r2SCAN with HSE06 band edges predicts that a substitutional sulfur impurity at the oxygen site (S_{O}) in CrVO4-type indium(III) phosphate (8g (0.24, 0.47, 0.25)) has a zero-phonon transition energy for electron capture by the q = +1 defect of 3.53 eV, a structural relaxation energy after a defect of charge +1 captures an electron of 1.02 eV, an average phonon energy ⟨ħω⟩ for electron trapping at a defect of charge +1 of 65 meV, a HR factor S, lower limit (e⁻ capture, charge state +1) of 15.8, a classical activation energy for non-radiative electron capture by a centre of charge +1 of 1.54 eV and a peak emission energy Eem for electron capture at charge +1 (if radiative) of 2.51 eV.
DFT-HSE06 predicts that Au4Ca2GaIn2Zn (#21) (with the lattice vectors of Ba2Au4ZnGaIn2) has a computed bandgap energy of 0.00 eV.